## Cu (110) (Fm-3m)/CuAlS2 (110) (I-42d)
r2SCAN+rVV10 with HSE06 band edges results
remark: this method failed a lab check: a barrier's change between two metals on one substrate
barrier height ΦBn: 1.72 eV
barrier height ΦBp: 1.41 eV

## Si→S substitution at the TiSi(101)/Si(001) junction interface, 1.69×10¹⁴ cm⁻²
HSE06 results
remark: a nearly equal site gives another shift; a lone dopant may differ; an idealized interface; the same calculation in r2SCAN failed its lab check
barrier height for electrons (ΦB,n): 0.60 eV
ΦBp: 0.56 eV

## Im-3m Ta(110) on R3c LiNbO3(11-20)
r2SCAN+rVV10 with HSE06 band edges results
remark: this method failed a lab check: a barrier's change between two metals on one substrate
barrier height ΦBn: 0.859 eV
barrier height ΦBp: 4.18 eV

## amorphous Ba0.6Ti0.4O1.4 on GaN
r2SCAN with hybrid band edges results
remark: a learned potential made the glass; this method failed a lab check: barrier for electrons
conduction band offset (Ba0.6Ti0.4O1.4 minus GaN): 1.796 eV

## N-terminated diamond (001) contacted by Ir2Si
r2SCAN with HSE06 band edges results
remark: this method failed its lab check
barrier height ΦBn: 3.16 eV
barrier height ΦBp: 2.14 eV

## P63/mmc Zr(10-10) on R-3m MgCN2(01-12)
r2SCAN+rVV10 with HSE06 band edges results
remark: this method failed a lab check: a barrier's change between two metals on one substrate
barrier height ΦBn: 1.98 eV
barrier height ΦBp: 3.05 eV

## R-3m PdCoO2(01-12) on P21/c HfO2(11-1)
r2SCAN+rVV10 with HSE06 band edges results
remark: this method failed a lab check: a barrier's change between two metals on one substrate
barrier height ΦBn: 2.74 eV
barrier height ΦBp: 2.92 eV

## TaSi2 on AlSb(110)
r2SCAN with HSE06 band edges results
remark: this method failed a lab check: a barrier's change between two contacts on one III–V crystal; this method failed a lab check: a barrier's change between two nitrides or other such compounds on Si or Ge
barrier height ΦBn: 0.91 eV
barrier height ΦBp: 0.66 eV

## AlGaSb2 (001) contacted by VPd3
r2SCAN with HSE06 band edges results
remark: this method failed its lab check
barrier height ΦBn: 0.44 eV
barrier height ΦBp: 0.41 eV

## Co2FeAl (111) (Fm-3m)/TlF3 (101) (Pnma)
r2SCAN+rVV10 with HSE06 band edges results
remark: this method failed a lab check: a barrier's change between two metals on one substrate
barrier height ΦBn: -0.83 eV
barrier height ΦBp: 4.07 eV

## NiAl (110) (Pm-3m)/Sr2Sn (001) (Pnma)
r2SCAN+rVV10 with HSE06 band edges results
remark: this method failed a lab check: a barrier's change between two metals on one substrate
barrier height ΦBn: 0.42 eV
barrier height ΦBp: 0.10 eV

## YB6 (111) (Pm-3m)/GaN (11-20) (P63mc)
r2SCAN+rVV10 with HSE06 band edges results
remark: this method failed a lab check: a barrier's change between two metals on one substrate
barrier height ΦBn: 1.40 eV
barrier height ΦBp: 1.80 eV

## In2AsP (110) contacted by VN
r2SCAN with HSE06 band edges results
remark: this method failed a lab check: a barrier's change between two contacts on one III–V crystal; this method failed a lab check: a barrier's change between two nitrides or other such compounds on Si or Ge
barrier height ΦBn: 0.02 eV
barrier height ΦBp: 0.73 eV

## Cu (001)/B-type pentoxide-structured Ta2O5 (100) stack
r2SCAN+rVV10 with HSE06 band edges results
barrier height ΦBn: 0.57 eV

## Pnma PtSi(011) on Pna21 CdP2(100)
r2SCAN+rVV10 with HSE06 band edges results
remark: this method failed a lab check: a barrier's change between two metals on one substrate
barrier height ΦBn: 1.05 eV
barrier height ΦBp: 1.07 eV

## MoSi2 (001) (I4/mmm)/PrScO3 (001) (Pnma)
r2SCAN+rVV10 with HSE06 band edges results
remark: this method failed a lab check: a barrier's change between two metals on one substrate; 4f levels left out
barrier height ΦBn: 1.96 eV
barrier height ΦBp: 4.11 eV